First-principles data

tetragonal calcium nickel phosphide (CaNi4P3) (space group P4/mmm, no. 123) by r2SCAN meta-GGA → mean Bader basin volume (Ca) 11.6 Å³, mean Bader basin volume (Ni) 11.4 Å³, mean Bader basin volume (P) 16.0 Å³
monoclinic scandium titanium telluride (ScTi2Te4) (space group C2/m, no. 12) by r2SCAN+rVV10 → plasma frequency 1.21 eV, rms Fermi velocity 1.88 ×10⁵ m/s, resistivity times mean free path 66.2 ×10⁻¹⁶ Ω m², lowest plasma frequency 0.42 eV, highest plasma frequency 1.95 eV, resistivity times mean free path along best axis 26.1 ×10⁻¹⁶ Ω m²
Fm-3m LiI(111) on Fm-3m Li2Se(111) by r2SCAN+rVV10 with HSE06 band edges → valence offset (film less substrate) -0.741 eV, conduction offset (film less substrate) 0.546 eV
rhombohedral Sb2Te2Se (0001) on trigonal BaMg2P2 (0001) by r2SCAN+rVV10 → work of separation 0.49 J/m², shortest distance across 2.95 Å, interface dipole 0.55 eV
rhombohedral sodium erbium selenide (NaErSe2) (space group R-3m, no. 166), at 600 K by r2SCAN meta-GGA → lattice thermal conductivity (a) 2.0 W/(m K), lattice thermal conductivity (b) 2.0 W/(m K), lattice thermal conductivity (c) 0.72 W/(m K)
trigonal EuO6SnTe (space group P312, no. 149) by r2SCAN meta-GGA → states at the Fermi level per eV per atom of its element (Eu 5d) 0.007, states at the Fermi level per eV per atom of its element (Eu 4f) 2.76, states at the Fermi level per eV per atom of its element (Sn 5s) 0.021, states at the Fermi level per eV per atom of its element (Sn 5p) 0.002, states at the Fermi level per eV per atom of its element (Te 5s) 0.054, states at the Fermi level per eV per atom of its element (Te 5p) 0.002
trigonal Ba2HN (space group P-3m1, no. 164), (11-20)-oriented surface, 5.8 Å film by MS1 → calculated smallest direct gap 0.754 eV
tetragonal intermetallic Fe5Co2 (space group I4/mmm, no. 139) by r2SCAN meta-GGA → permittivity at 633 nm (ε1) -4.2, permittivity at 633 nm (ε2) 19
C16H19NO4 (space group P21) by r2SCAN+rVV10 → volume 8.9 Å³ per atom
monoclinic rubidium magnesium zirconium selenide (Rb2MgZr2Se6) (space group C2/m, no. 12) by r2SCAN+rVV10 → volume 29.0 Å³ per atom
hexagonal intermetallic YPdIn (space group P-62m, no. 189) by r2SCAN meta-GGA → colour CIELAB (L*) 76, colour CIELAB (a*) -5, colour CIELAB (b*) 0.00, colour CIELAB (C*) 5
monoclinic FH3KO4P (space group P21/c, no. 14) by HSE06 hybrid DFT → calculated band gap 7.79 eV
zincblende AsGa, nearest-neighbor Ga_As–H_i pair by HSE06 hybrid DFT → net spin moment (charge 0) 1 μB, net spin moment (charge -1) 0 μB
orthorhombic AgO3Ta by r2SCAN meta-GGA → energy above hull 0.0 meV/atom, cohesive energy 6.10 eV/atom, density 9.23 g/cm³, formation energy with spin-orbit coupling -2.225 eV/atom [expt.: AgO3Ta (perovskite type): density = 9.244 g/cm³ (X-ray cell volume)]
triclinic silver gold tin antimonide (Ag5AuSn4Sb4) (space group P-1, no. 2) by DFT (PBEsol) (remark: doubtful: a label or description may not fit the structure that was computed) → energy of mixing from Au3Sn2Sb2 and Ag3Sn2Sb2 in the C2/m structure 0.917 meV/atom
tetragonal potassium strontium fluoride (KSrF4) (space group I41/amd, no. 141) by r2SCAN meta-GGA → plasma frequency 1.56 eV, rms Fermi velocity 2.77 ×10⁵ m/s, resistivity times mean free path 60.6 ×10⁻¹⁶ Ω m², lowest plasma frequency 0.16 eV, highest plasma frequency 2.69 eV, resistivity times mean free path along best axis 20.5 ×10⁻¹⁶ Ω m²
tetragonal GeO6SnV (space group P42nm, no. 102) by r2SCAN+U → sizes of spin moments (with spin-orbit coupling, V) 0.82 μB
SrLa5Se6 (space group C2/m) by r2SCAN+rVV10 → plasma frequency 3.96 eV, rms Fermi velocity 5.77 ×10⁵ m/s, resistivity times mean free path 19.0 ×10⁻¹⁶ Ω m², lowest plasma frequency 3.74 eV, highest plasma frequency 4.21 eV, resistivity times mean free path along best axis 17.1 ×10⁻¹⁶ Ω m²
monoclinic barium platinum antimonide (Ba6Pt3Sb) (space group P21/m, no. 11) by HSE06 hybrid DFT → calculated band gap 0.00 eV
orthorhombic barium tantalum oxide (BaTa6O16) (space group Amm2, no. 38), v_O defect, site 2a at 0 0 0.19, in the growth that favours it most by r2SCAN with HSE06 band edges (remark: further charges may be stable; By its imaginary polar vibration the perfect crystal would distort at 0 K, and these numbers are for the undistorted form) → formation energy with Fermi level in mid gap -1.04 eV
CaLuCuSeS2 (space group Cmcm) by r2SCAN shifted to the HSE06 gap → refractive index at 589 nm (along a) 2.69, refractive index at 589 nm (along b) 2.62, refractive index at 589 nm (along c) 2.68
tetragonal scandium zirconium nickel antimonide (ScZrNi2Sb2) (space group I-42d, no. 122) by HSE06 hybrid DFT → calculated band gap 0.00 eV
TlCuSbBr6 (space group C2) by r2SCAN+rVV10 → mean electron effective mass 14.00 electron masses
trigonal Al2B2NP3 (space group P3m1, no. 156) by DFT (PBEsol) → density of states within about 0.2 eV of the Fermi level 0.140 states/eV per atom